CoPtZn₂ (P4/mmm) / r2SCAN / Im ε_inter at ħω = 0.5 eV 43 / Im ε_inter at ħω = 0.75 eV 40 / Im ε_inter at ħω = 1 eV 44 / Im ε_inter at ħω = 1.25 eV 34 / Im ε_inter at ħω = 1.5 eV 28 / Im ε_inter at ħω = 2 eV 23
V4GaSn (P4/mmm) / r2SCAN / Im ε_inter at ħω = 0.5 eV 11 / Im ε_inter at ħω = 0.75 eV 16 / Im ε_inter at ħω = 1 eV 13 / Im ε_inter at ħω = 1.25 eV 19 / Im ε_inter at ħω = 1.5 eV 20 / Im ε_inter at ħω = 2 eV 26
Mg₂Ir₂Ge (C2/c) / r2SCAN / Im ε_inter at ħω = 0.5 eV 45 / Im ε_inter at ħω = 0.75 eV 41 / Im ε_inter at ħω = 1 eV 37 / Im ε_inter at ħω = 1.25 eV 27 / Im ε_inter at ħω = 1.5 eV 20 / Im ε_inter at ħω = 2 eV 15
Hf₂Rh₅Ir (Pbam) / r2SCAN / Im ε_inter at ħω = 3 eV 25 / Im ε_inter at ħω = 5 eV 12
V₅CrFe₂ (I4/mmm) / r2SCAN / Im ε_inter at ħω = 0.5 eV 53 / Im ε_inter at ħω = 0.75 eV 44 / Im ε_inter at ħω = 1 eV 41 / Im ε_inter at ħω = 1.25 eV 36 / Im ε_inter at ħω = 1.5 eV 30 / Im ε_inter at ħω = 2 eV 28
LaYRh (P2₁/c) / r2SCAN / Im ε_inter at ħω = 3 eV 12 / Im ε_inter at ħω = 5 eV 6.0
MoRh₂Ir (Cmcm) / r2SCAN / Im ε_inter at ħω = 3 eV 39 / Im ε_inter at ħω = 5 eV 9.3
Rh₅Zn₆Ga (Immm) / r2SCAN / Im ε_inter at ħω = 0.5 eV 58 / Im ε_inter at ħω = 0.75 eV 35 / Im ε_inter at ħω = 1 eV 29 / Im ε_inter at ħω = 1.25 eV 32 / Im ε_inter at ħω = 1.5 eV 28 / Im ε_inter at ħω = 2 eV 21
NbW2 (Fmmm) / r2SCAN / Im ε_inter at ħω = 0.5 eV 47 / Im ε_inter at ħω = 0.75 eV 51 / Im ε_inter at ħω = 1 eV 35 / Im ε_inter at ħω = 1.25 eV 32 / Im ε_inter at ħω = 1.5 eV 30 / Im ε_inter at ħω = 2 eV 23
Ca4TlPbN2 (Amm2) / r2SCAN / Im ε_inter at ħω = 0.5 eV 20 / Im ε_inter at ħω = 0.75 eV 6.6 / Im ε_inter at ħω = 1 eV 5.1 / Im ε_inter at ħω = 1.25 eV 6.2 / Im ε_inter at ħω = 1.5 eV 6.0 / Im ε_inter at ħω = 2 eV 10
MnRh₄Ga₃ (Pmmm) / r2SCAN / Im ε_inter at ħω = 0.5 eV 33 / Im ε_inter at ħω = 0.75 eV 30 / Im ε_inter at ħω = 1 eV 29 / Im ε_inter at ħω = 1.25 eV 24 / Im ε_inter at ħω = 1.5 eV 21 / Im ε_inter at ħω = 2 eV 17
TiNi2Zn (P4/mmm) / r2SCAN / Im ε_inter at ħω = 3 eV 18 / Im ε_inter at ħω = 5 eV 7.0
V5Zn (C2/m) / r2SCAN / Im ε_inter at ħω = 3 eV 23 / Im ε_inter at ħω = 5 eV 6.3
TbRh₃C (Pm3̄m) / r2SCAN / Im ε_inter at ħω = 0.5 eV 19 / Im ε_inter at ħω = 0.75 eV 22 / Im ε_inter at ħω = 1 eV 24 / Im ε_inter at ħω = 1.25 eV 26 / Im ε_inter at ħω = 1.5 eV 23 / Im ε_inter at ħω = 2 eV 22
Sc₃MgZn₄ (I4/mmm) / r2SCAN / Im ε_inter at ħω = 3 eV 13 / Im ε_inter at ħω = 5 eV 8.4
YIrSb (Pnma) / r2SCAN / Im ε_inter at ħω = 3 eV 13 / Im ε_inter at ħω = 5 eV 8.7
Mg₂Rh₄InGe (P4/mmm) / r2SCAN / Im ε_inter at ħω = 0.5 eV 22 / Im ε_inter at ħω = 0.75 eV 20 / Im ε_inter at ħω = 1 eV 24 / Im ε_inter at ħω = 1.25 eV 26 / Im ε_inter at ħω = 1.5 eV 23 / Im ε_inter at ħω = 2 eV 19
ScIrZnGa (F4̄3m) / r2SCAN / Im ε_inter at ħω = 0.5 eV 32 / Im ε_inter at ħω = 0.75 eV 19 / Im ε_inter at ħω = 1 eV 12 / Im ε_inter at ħω = 1.25 eV 6.7 / Im ε_inter at ħω = 1.5 eV 9.0 / Im ε_inter at ħω = 2 eV 14
Y₅Br₈ (C2/m) / r2SCAN+rVV10 / Im ε_inter at ħω = 0.5 eV 4.0 / Im ε_inter at ħω = 0.75 eV 0.51 / Im ε_inter at ħω = 1 eV 1.4 / Im ε_inter at ħω = 1.25 eV 4.0 / Im ε_inter at ħω = 1.5 eV 2.1 / Im ε_inter at ħω = 2 eV 7.7
Rh₂B (Pnma) / r2SCAN / Im ε_inter at ħω = 0.5 eV 111 / Im ε_inter at ħω = 0.75 eV 70 / Im ε_inter at ħω = 1 eV 54 / Im ε_inter at ħω = 1.25 eV 36 / Im ε_inter at ħω = 1.5 eV 36 / Im ε_inter at ħω = 2 eV 26
CrNi₅ (Cmmm) / r2SCAN / Im ε_inter at ħω = 0.5 eV 94 / Im ε_inter at ħω = 0.75 eV 76 / Im ε_inter at ħω = 1 eV 66 / Im ε_inter at ħω = 1.25 eV 53 / Im ε_inter at ħω = 1.5 eV 40 / Im ε_inter at ħω = 2 eV 26
Mg₂Cu₃Au₄ (C2/m) / r2SCAN / Im ε_inter at ħω = 3 eV 8.4 / Im ε_inter at ħω = 5 eV 4.6
Sc₅TiIr₆ (Immm) / r2SCAN / Im ε_inter at ħω = 0.5 eV 63 / Im ε_inter at ħω = 0.75 eV 37 / Im ε_inter at ħω = 1 eV 34 / Im ε_inter at ħω = 1.25 eV 34 / Im ε_inter at ħω = 1.5 eV 27 / Im ε_inter at ħω = 2 eV 14
Y₅Rh₂Sn (I4/mcm) / r2SCAN / Im ε_inter at ħω = 0.5 eV 62 / Im ε_inter at ħω = 0.75 eV 43 / Im ε_inter at ħω = 1 eV 29 / Im ε_inter at ħω = 1.25 eV 23 / Im ε_inter at ħω = 1.5 eV 20 / Im ε_inter at ħω = 2 eV 17